Simulation summary

Ti2CO [I41/amd, #141] by r²SCAN → cell volume V (16 atoms) 159.4 Å³